We ran r²SCAN on AlB2-type TaB2 [#191] (+1.8% [1-100]/[0001] shear strain) and found that its lowest optical phonon frequency at Γ (imaginary shown as negative) is 404.3 cm⁻¹, its λ_ep is 1.129 and its mean free path l_e of conduction electrons at 300 K is 5.531 nm.

When hcp Ag [#194] (under biaxial strain of +1% in the (0001) plane) is calculated with PET-MAD-S 1.6 (machine-learned potential), the lowest optical phonon frequency at Γ (imaginary shown as negative) is 68.02 cm⁻¹.

When AlB2-type MoB2 (at a pressure of 15 GPa) is calculated with GGA-PBE, the lowest optical phonon frequency at Γ (imaginary shown as negative) is 316.9 cm⁻¹.

We ran GGA-PBE on Ga3Al [I4/mmm] (at 4 GPa) and found that its lowest optical phonon frequency at Γ (imaginary shown as negative) is 93.36 cm⁻¹.